Simulation summary

rev-vdW-DF2 predicts that SnReTe4 (P2/m) has a volume of 28 Å^3/atom.
DFT (PBEsol) predicts that VZn3 (Fmmm) has a computed bandgap of 0.0 eV.